CHGNet 0.3.0 (machine-learned potential) run on CuPd in P-6m2, hexagonal finished: unit-cell volume (Z = 1) = 27.58 Å³
rev-vdW-DF2 run on CaCl6Pd in R-3m, rhombohedral finished: unit-cell volume (hexagonal axes, 24 atoms) = 682.7 Å³
r2SCAN run on BrMg2P in Pna21, orthorhombic finished: unit-cell volume = 432.2 Å³, number of atoms in the cell = 16, volume per atom = 27.01 Å³
MACE-MPA-0 (machine-learned potential) run on Au2Co7Y3 in R-3m, rhombohedral finished: unit-cell volume (hexagonal axes) = 574.9 Å³, number of atoms in the cell = 36